Within r2SCAN+U, Na3Ni2GaO6 [C2/m] is found to have a computed direct gap Eg^dir of 0.93 eV. Within r2SCAN+rVV10, the PbBi2Te2S2 bilayer (remark: this method failed a lab check: work of separation) is found to have a work of separation of 0.295 J m-2. In2AlCrO6 [R3] was studied in r2SCAN+U, where its Cr local moment equals 2.44 μB. Na2TlIrCl8 [P2/m] was studied in r2SCAN+rVV10 shifted to the HSE06 gap, where its computed blueshift of the absorption onset from the bandgap equals 0.15 eV, its threshold energy for direct absorption of 10 per micrometer equals 2.69 eV, its α at 589 nm (direct transitions only) equals 3.4 per μm and its photovoltaic efficiency limit of a 0.5 μm film from direct optical transitions equals 21.6 %. ZrIr2Co [P4/mmm] (-2.4% biaxial strain in the (100) plane) was studied in PBEsol, where its mean atomic volume equals 14 Å³ per atom. La2Lu5Pd4 [I4/mmm] was studied in r2SCAN, where its shear modulus of elasticity equals 30 GPa and its elastic modulus equals 77 GPa. an InAs/InAs0.8125P0.1875 heterostructure, pseudomorphic on GaSb(001) was studied in HSE06 + SOC, where its band offset CBM(InAs0.8125P0.1875) − CBM(InAs) equals 0.088 eV, its band offset VBM(InAs) − VBM(InAs0.8125P0.1875) equals 0.043 eV, its computed Eg(InAs) equals 0.263 eV and its computed Eg(InAs0.8125P0.1875) equals 0.393 eV. Mg2GaCr3S8 [R-3m] (temperature: 600 K) was studied in r2SCAN, where its phonon thermal conductivity in the a direction inside one 100 nm grain equals 3.2 W m⁻¹ K⁻¹, its single-grain lattice thermal conductivity κl (b axis, 100 nm grain) equals 3.2 W m⁻¹ K⁻¹ and its intragranular κ_lat along the c axis (grain size 100 nm) equals 3.0 W m⁻¹ K⁻¹. Electrons in the conduction band of ZnHfN2 [I-42d] was studied in HSE06 + SOC, where its peak thermoelectric power factor per relaxation time at 300 K equals 3.2 ×10¹⁰ W/(m K² s), its peak thermoelectric power factor per relaxation time at 600 K equals 11 ×10¹⁰ W/(m K² s) and its peak thermoelectric power factor per relaxation time at 900 K equals 22 ×10¹⁰ W/(m K² s). Within r2SCAN, Ti4Mn2In5 [P2/m] (remark: metallic, and in good metals electrons carry most of the heat) is found to have a B/G ratio of 1.49, a vl of 4.73 km s⁻¹, a sound velocity vT (shear mode) of 2.82 km s⁻¹, an average elastic wave velocity vm of 3.12 km s⁻¹, a Debye characteristic temperature of 349 K and a minimum lattice thermal conductivity of 0.81 W m⁻¹ K⁻¹. Ag3Sn2Si3P6 [I-43m] (temperature: 600 K) was studied in r2SCAN, where its phonon frequency at 50% of cumulative κ_lat (grain size 100 nm) equals 41 1/cm and its phonon frequency at 90% of cumulative κ_lat (grain size 100 nm) equals 306 1/cm. Rb3VTe3Se [R3m] was studied in r2SCAN+rVV10, where its formation energy from the elements equals -1.0 eV per atom.